Computed values

[r²SCAN] Sc7GeS5 (space group Cmcm): second-order elastic constant C11 = 168 GPa, second-order elastic constant C12 = 75.7 GPa, second-order elastic constant C13 = 57.6 GPa, second-order elastic constant C22 = 150 GPa, second-order elastic constant C23 = 70.0 GPa, second-order elastic constant C33 = 175 GPa
[r²SCAN] TiPdPtGa (space group F-43m): ΔE_f = -0.8 eV/atom
[r²SCAN+rVV10] Ba6AsP3 (space group R3): Ba root mean square displacement (1D RMSD) at 298 K = 0.158 Å, As root mean square displacement (1D RMSD) at 298 K = 0.157 Å, P root mean square displacement (1D RMSD) at 298 K = 0.148 Å
[r²SCAN with spin–orbit coupling] o-Zr3N4: spin-orbit-induced spin splitting in the valence band = 0.00 meV, linear spin-splitting coefficient for holes = 0.00 eV Å, conduction band spin-splitting energy = 0.00 meV, SOC-induced spin-splitting parameter α (conduction band) = 0.00 eV Å
[GGA-PBEsol] Ta5V2 (space group R-3m): calculated bandgap = 0.0 eV
[HSE] CaPt2Sn (space group P4/mmm): electronic density of states near the Fermi level (within about 0.2 eV) = 0.338 states/eV per atom, Fermi velocity averaged over the Fermi surface = 8.436 10⁵ m/s, arithmetic mean of the Voigt and Reuss shear moduli = 24.46 GPa, Young's modulus (Voigt–Reuss–Hill average) = 68.46 GPa, C11 = 162.8 GPa, C12 = 74.94 GPa
[TASK] MgHgTe2 (space group Aem2): directional harmonic mean hole mass ⟨1/m_h*⟩⁻¹ = 0.336 mₑ
[r²SCAN] V5P4 (space group I4/m): ΔE_f = -0.8 eV/atom
[HSE] InGaZnO4 (space group P2/m), nitrogen at the oxygen position complexed with the fluorine interstitial (N_O–F_i), atomically ordered alloy (remark: N_O–F_i can rearrange into a lower defect): (-1/-2) CTL above the VBM = 2.49 eV, (-1/-2) CTL below the CBM = 0.49 eV
[r²SCAN] Sn6STe5 (space group P-3m1), (10-10) plane strained biaxially by -3%: lowest zone-centre optic mode frequency (negative when imaginary) = -70.10 1/cm
[r²SCAN+U] Sr2FePtO6 (space group C2/m): total magnetic moment per atom = 0.1 μB per atom
[r²SCAN] PdNi (space group Cmcm), no spin: electronic density of states near the Fermi level (within about 0.4 eV) = 2.203 states/eV per atom, total energy minus that of the run with ferromagnetic starting moments = 176.0 meV per Ni atom